Computed values

At the PET-MAD-S 1.6+D3(BJ) (machine-learned potential) level, Mg3CdZn2Se6 [P3m1] shows a unit-cell volume of 301.2 Å³ and a number of atoms in the cell of 12.